Q: What does HSE06 give for orthorhombic Ce2O(PO4)2 (Cmce)?
A: The computed direct gap Eg^dir is 3.53 eV and the computed band gap with SOC is 3.44 eV.